Calculated properties

ZrTcGe (P-62m, hexagonal) by DFT-PBEsol => magnetic moment 0.00 μB/formula unit
Mg8Ge8As12P3N (C2) by r2SCANh => magnetic moment 0.00 μB/formula unit